Task: estimate the r²SCAN result for ZnPt8B2 (C2/m, No. 12).
Answer: N(E_F) 0.42 per eV per atom

Task: estimate the r²SCAN result for Rh2TaLaSb2 (Pmn21, No. 31).
Answer: electron effective mass m_n* (density of states) 0.86 m_e, 300 K effective density of conduction-band states N_C 2e+19 cm⁻³, energy difference between the first and second conduction bands 0.00 eV, effective hole mass 1.5 m_e, density-of-states mass m_d* for holes 2.5 m_e and N_v at 300 K 1e+20 cm⁻³

Q: What does r2SCAN with HSE06 band edges give for a Cl atom occupying an O lattice site (Cl_O) in zircon-type VScO4 (I41/amd, No. 141) (remark: further charges may be stable)?
A: The (+1/0) charge transition level above the VBM is 3.13 eV and the (+1/0) charge transition level below the CBM is 1.04 eV.

Q: What does r²SCAN give for In2PdSc6 (P-62m, No. 189)?
A: The bulk modulus K is 73 GPa.

Task: estimate the PET-MAD-S 1.6 (machine-learned potential) result for TaKF6 (R-3m, No. 166).
Answer: mean atomic volume 17 Å³/atom

Q: What does r2SCAN with spin–orbit coupling give for HgK2SiTe4 (I-42m, No. 121)?
A: The r2SCAN-calculated gap including spin-orbit effects is 0.84 eV.

Task: estimate the r2SCAN with HSE06 band edges result for a Mo atom occupying a vanadium lattice site (Mo_V) in V2Zn4O9 (P21, No. 4) (Wyckoff position 2a (0.04, 0.7, 0.56)) (remark: further charges may be stable).
Answer: zero-phonon energy for hole capture at a centre of charge 0 3.09 eV, lattice relaxation energy for hole capture by the 0 charge state 0.76 eV, average phonon energy for hole capture in charge state 0 86 meV, lower limit of the Huang-Rhys parameter for hole capture at q = 0 8.9, classical barrier height E_b for nonradiative h⁺ capture at q = 0 1.78 eV and emission maximum assuming radiative hole capture by a center of charge 0 2.33 eV

Task: estimate the r2SCAN+rVV10 result for LaCuSe2 (P2/m).
Answer: hull distance 102 meV atom⁻¹, cohesive energy 4.89 eV atom⁻¹ and volumetric mass density 5.90 g/cm³
When LaCuSe2 (monoclinic, P21/c) is measured, the density is 6.65 g/cm³ (X-ray).

Task: estimate the GGA-PBEsol result for Sr3BaAsSbBr2 (Pm, No. 6).
Answer: G_Hill 14.20 GPa, Young's modulus E in the Hill approximation 36.07 GPa, highest zone-center phonon frequency of the computed cell 153.3 cm⁻¹, mixing energy relative to Sr4AsSbBr2 and Ba4AsSbBr2 in the P2/m structure 0.117 meV atom⁻¹, VRH Poisson's ratio 0.270 and polycrystalline longitudinal sound velocity 3.171 km/s

Task: estimate the r²SCAN result for a (11-21) slab of NbGeH (P-6m2, No. 187).
Answer: surface energy γ 2.0 J m-2

Task: estimate the r²SCAN result for Os3Sr2B5 (C2, No. 5).
Answer: ΔE_f -0.4 eV atom⁻¹

Task: estimate the r2SCAN+rVV10 result for Cs2LiSbCl6 (Fm-3m).
Answer: mean Bader atomic volume of cesium 36.5 Å^3, mean Bader atomic volume of lithium 3.7 Å^3, mean Bader atomic volume of antimony 17.8 Å^3 and mean Bader atomic volume of chlorine 31.3 Å^3

Task: estimate the r2SCAN+rVV10 result for SnK8Sb4 (Fd-3m, No. 227).
Answer: ΔE_f -0.6 eV atom⁻¹

Task: estimate the HSE result for a Li atom occupying a Cd lattice site (Li_Cd) in CdHg2MgTe4 (I-42m, No. 121) (remark: further charges may be stable).
Answer: (+1/-1) charge transition level above the VBM 0.13 eV and (+1/-1) charge transition level below the CBM 0.98 eV

Q: What does r²SCAN give for Ga3Cu2Sr (Cmcm, No. 63)?
A: The bulk modulus K is 79 GPa.

Task: estimate the r2SCAN+rVV10 result for amorphous B0.548C0.315N0.137:H (27 at.% H, 1.783 g/cm3) (remark: a learned potential made the glass).
Answer: E-modulus 126.530 GPa, average coordination number 3.796, average bond length 1.611 Å, formation energy -0.079 eV atom⁻¹ and calculated pressure -0.988 GPa

Q: What does r²SCAN give for RuGd2Li (Fm-3m, No. 225)?
A: The net magnetic moment μ is 3.7 μB per atom.

Task: estimate the HSE result for ordered Sn0.25Si0.25Ge0.5 (P3m1, No. 156) (+3% (0001) biaxial strain, out-of-plane dimension fixed).
Answer: density of electronic states g(E) within roughly 0.2 eV on either side of the Fermi level 0.025 states/eV per atom

Q: What does r2SCAN with spin–orbit coupling give for conduction-band electrons in BiAuK2 (Cmcm, No. 63) (remark: The undoped crystal's own electrons and holes change the coefficient by 10 μV/K or more up to 10¹⁸ per cm³ at 900 K, and the second set's often at heavier doping and lower temperature too. Those values hang on the gap, and on giving electrons and holes the same relaxation time. r2SCAN usually makes a gap too narrow. HSE06 gives these bands a gap of 1.28 eV)?
A: The largest ratio of power factor to scattering time at 300 K is 7.4 ×10¹⁰ W/(m K² s), the largest ratio of power factor to scattering time at 600 K is 26 ×10¹⁰ W/(m K² s) and the largest ratio of power factor to scattering time at 900 K is 49 ×10¹⁰ W/(m K² s).

Q: What does r2SCAN with HSE06's shift give for amorphous As-S-Ge (37 at.% S and 22 at.% Ge, balance As) (remark: a learned potential made the glass; this method failed a lab check: Tauc gap, between like materials)?
A: The calculated Tauc gap is 1.34 eV.

Q: What does r2SCAN with HSE06 band edges give for an Al atom occupying a Si lattice site (Al_Si) in CaGeSiO5 (C2/c, No. 15) (remark: further charges may be stable)?
A: The (0/-1) charge transition level above the VBM is 1.41 eV and the (0/-1) charge transition level below the CBM is 4.31 eV.

Task: estimate the r²SCAN result for SnPb2MgTe3S (Pm, No. 6) (remark: doubtful).
Answer: average electron effective mass 0.28 m_e

Q: What does r2SCAN with HSE06 band edges give for an O vacancy defect (Vac_O) in zircon (ZrSiO4) (in the growth limit that most favours this defect) (remark: further charges may be stable)?
A: The formation energy at the VBM for charge state +2 is -5.06 eV, the formation energy at the VBM for charge state +1 is -1.60 eV, the formation energy at the VBM for charge state 0 is 1.42 eV, the formation energy at the VBM for charge state -1 is 7.28 eV and the formation energy at the VBM for charge state -2 is 13.18 eV.

Q: What does r2SCAN+rVV10 give for InZnLa2Se5 (Cmc21, No. 36)?
A: The magnitude of the In quadrupole coupling constant is 55.5 MHz and the highest ν_NQR(In) is 9.24 MHz.